Calculated properties

Within DFT-r2SCAN, a neutral Mo vacancy in Y2Mo3Si4 (space group P21/c, No. 14) (in the molybdenum-rich limit, 4e position at fractional coordinates 0.25, 0.66, 0.25) is found to have an unrelaxed E_form of 2.84 eV and a net moment change of 0.0 μB.
Within DFT-r2SCAN, Sr2Rh3Sb (space group P63/mmc) is found to have a Sr 4d PDOS at EF (states/eV/Sr atom) of 0.27, a Rh 4d PDOS at EF (states/eV/Rh atom) of 0.65, a Sb 5s PDOS at EF (states/eV/Sb atom) of 0.035 and a Sb 5p PDOS at EF (states/eV/Sb atom) of 0.57.
Within DFT-r2SCAN, Y6In5Ga (space group Cmmm, No. 65) is found to have a mean Bader basin volume V_Bader of Y of 18.4 Å3, a mean Bader basin volume V_Bader of In of 33.8 Å3 and a mean Bader basin volume V_Bader of Ga of 30.8 Å3.
Sb substituting for Te (site 2 of 3) in Hf2NbS3Te3 (space group P3m1) (1 in 12) was studied in HSE06+D3(BJ) (remark: doubtful: it includes the strain energy of another functional's geometry), where its ΔE_sub equals 1.28 eV.
The 189Os Mössbauer parameters of Rb2UOs3O12 (space group C2, No. 5) was studied in DFT-r2SCAN, where its mean isomer shift δ (vs. ¹⁸⁹Ir source) equals -0.36 mm/s.
Within r2SCAN+rVV10 shifted to the HSE06 gap, C5H5CuN3O6 (space group C2/c) is found to have a refractive index at 589 nm nearly parallel to a* of 1.62, a n at 589 nm along the indicatrix axis 3° from the crystallographic c axis of 1.78 and an index of refraction for b-polarized light (589 nm) of 1.84.
K2TaNbO6 (space group R3m, No. 160) (m/n superlattice, m = 1, n = 1) was studied in DFT-r2SCAN, where its strong-absorption onset (α = 10 μm⁻¹) equals 3.497 eV, its optical constant n at 589 nm equals 2.374 and its optical constant k at λ = 589 nm equals 0.000. As measured, KTa0.5Nb0.5O3 (alloy) has a refractive index of 2.275 (film, at 488 nm).
Within PET-OMat-S (machine-learned potential), AgCuZnAl (space group F-43m, No. 216) is found to have a C11 of 99.50 GPa, a C12 of 103.8 GPa and a C44 of 53.28 GPa.